Calculated properties

With LDA, we obtain for TlSe (thallium monoselenide) [I4/mcm] a unit cell volume of 417.3 Å³ and a number of atoms in the cell of 16. Calculations on PbLa$_2$Te$_4$ [I-42d] with r²SCAN+rVV10 yield a unit cell volume of 917.0 Å³ and a number of formula units Z of 4. Calculations on Cd2SeTe [P3m1] with LAK yield a unit cell volume (4 atoms) of 135.5 Å³ and a volume per atom of 33.89 Å³. With LDA, we obtain for WMo$_3$N$_2$ [C2/m] a unit cell volume (24 atoms) of 281.9 Å³. Calculations on BaH$_2$ (barium hydride) [Pnma] with HSE06+D3 yield a unit cell volume of 209.0 Å³ and a number of formula units Z of 4. With PBEsol, we obtain for TaAlSi [P2$_1$/m] a unit cell volume (Z = 8) of 367.1 Å³. With PBEsol, we obtain for Be4Fe3RuSi4 [Imm2] (remark: doubtful: it relaxed to a cell whose proportions differ from the given one's by over 8%) a unit cell volume (24 atoms) of 238.9 Å³. Calculations on W2MoSi2 [P4/mbm] with PET-OMat-S (machine-learned potential) yield a unit cell volume (Z = 2) of 145.7 Å³ and a volume per atom of 14.57 Å³. With MACE-MPA-0 (machine-learned potential), we obtain for HfSnO$_4$ [R-3m] a unit cell volume (hexagonal axes, 36 atoms) of 394.6 Å³. With PBEsol, we obtain for Ge$_2$Sb$_2$Te$_5$ (GST-225) [Cm] a unit cell volume (18 atoms) of 542.0 Å³ and a volume per atom of 30.11 Å³. Calculations on C$_6$H$_6$IP [P2$_1$/m] with HSE06+D3 yield a unit cell volume (Z = 2) of 394.3 Å³. Calculations on Ga26AlN27 [Fm-3m] with r²SCANh yield a unit cell volume of 1996 Å³ and a number of atoms in the cell of 216. Calculations on TaMo$_2$N$_5$ [Pca2$_1$] with r2SCAN yield a unit cell volume (Z = 4) of 357.8 Å³. Calculations on CuTiGe [Cmcm] with PET-MAD-S 1.6 (machine-learned potential) yield a unit cell volume (Z = 4) of 174.4 Å³. With r²SCAN+rVV10, we obtain for Tl2SnS3 [C2/m] a unit cell volume of 651.1 Å³ and a number of atoms in the cell of 24. With r2SCAN, we obtain for Li3Pd2H3 [P63/mmc] a unit cell volume (Z = 2) of 174.7 Å³ and a volume per atom of 10.92 Å³. With r2SCAN, we obtain for Si$_3$Ge$_6$C [R3m] a unit cell volume (hexagonal axes) of 593.9 Å³, a number of atoms in the cell of 30 and a volume per atom of 19.80 Å³. Calculations on ScZn$_2$ [P6$_3$/mmc] with vdW-DF2 yield a unit cell volume of 209.4 Å³ and a number of formula units Z of 4. Calculations on B1 niobium monocarbide with PBE yield a unit cell volume of 90.08 Å³, a number of formula units Z of 4 and a volume per atom of 11.26 Å³. Calculations on PdAuAl$_2$ [Pmn2$_1$] with PBEsol yield a unit cell volume of 128.2 Å³ and a number of atoms in the cell of 8. Calculations on SrPt$_2$GaGe [P4/nmm] with r²SCAN+D3(BJ) yield a unit cell volume (Z = 2) of 193.9 Å³ and a volume per atom of 19.39 Å³. Calculations on Hf$_3$Zn [Pm-3m] with LDA yield a unit cell volume of 74.01 Å³ and a number of formula units Z of 1. With r2SCAN, we obtain for CaSc$_2$HfO$_6$ [R-3] a unit cell volume (hexagonal axes) of 418.9 Å³ and a number of formula units Z of 3. With SevenNet-l3i5+D3(BJ) (machine-learned potential), we obtain for LuTaO$_4$ (lutetium tantalate) [P-4m2] a unit cell volume of 65.47 Å³, a number of atoms in the cell of 6 and a volume per atom of 10.91 Å³.